Simulation summary

| compound | symmetry | method | result |
|---|---|---|---|
| pyrochlore cadmium pyroantimonate | - | MACE-MPA-0 (machine-learned potential) | unit cell volume (88 atoms) 1133 Å³; volume per atom 12.87 Å³ |
| Rb2Zn5O6 | P-4m2, #115 | r²SCAN+rVV10 | unit cell volume (Z = 1) 185.9 Å³ |
| Ta3W2Nb3 | Imm2, #44 | PBEsol | conventional cell volume 272.1 Å³; number of formula units Z 2; volume per atom 17.01 Å³ |
| MgB9N | R-3m, #166 | HSE06 | unit-cell volume (hexagonal axes, Z = 6) 516.1 Å³ |
| BaPbTi2O6 | Amm2 | PBE | unit cell volume 265.5 Å³; number of atoms in the cell 20; volume per atom 13.28 Å³ |
| WRu | P4/mmm | PET-MAD-S 1.6 (machine-learned potential) | volume of the conventional unit cell 29.62 Å³; number of formula units Z 1; volume per atom 14.81 Å³ |
| Pd3Pb | Pm-3m, #221 | OFR2 | volume of the unit cell (4 atoms) 66.24 Å³; volume per atom 16.56 Å³ |
| Rh2Pt7 | Fmmm, #69 | HSE06 | conventional cell volume 532.1 Å³; number of atoms in the cell 36; volume per atom 14.78 Å³ |
| ScAl2N3 | I-4m2 | PBEsol | volume of the unit cell 140.1 Å³; number of formula units Z 2; volume per atom 11.67 Å³ |
| Nb4TiC3 | P63/mmc, #194 | PBEsol | unit cell volume (16 atoms) 207.5 Å³ |
| W3Ti2SiC6 | P-62m, #189 | r2SCAN | conventional cell volume 140.2 Å³; number of formula units Z 1 |
| B2 TiOs | Pm-3m | PBEsol | unit cell volume 28.69 Å³; number of atoms in the cell 2 |
| In3AlSe3S | P1 | rev-vdW-DF2 | conventional cell volume (8 atoms) 222.2 Å³ |
| alpha′-CoFe | - | CHGNet 0.3.0 (machine-learned potential) | unit cell volume (2 atoms) 22.78 Å³; volume per atom 11.39 Å³ |
| hexagonal trisodium bismuthide | P63/mmc, #194 | PBEsol | cell volume (Z = 2) 244.5 Å³ |
| Cu2ZrOI4 | Immm, #71 | r²SCAN+rVV10 | cell volume 444.3 Å³; number of atoms in the cell 16 |